formula	symmetry	functional	volume per atom (ML potential) [A^3/atom]	E_f (MLIP) [eV/atom]	MLIP-predicted energy above the convex hull of competing phases [meV per atom]
Li2YPb	P6_3/mmc, No. 194	the learned potential PET-MAD, at its own relaxed structure and not DFT's	20.55	-0.323	183